{"formula": "C16H16N2OS", "sg": "P-1", "xc": "r²SCAN+rVV10", "mean atoms-in-molecules (AIM) basin volume for C [Å^3]": 10.1, "mean atoms-in-molecules (AIM) basin volume for H [Å^3]": 6.3, "mean atoms-in-molecules (AIM) basin volume for O [Å^3]": 16.9, "mean atoms-in-molecules (AIM) basin volume for N [Å^3]": 13.8, "mean atoms-in-molecules (AIM) basin volume for S [Å^3]": 30.5}